Simulation summary

When Nb2V4Au3C3 (No. 15) is calculated with r2SCAN meta-GGA, the volume of the unit cell (Z = 4) is 635.0 Å³ and the volume per atom is 13.23 Å³.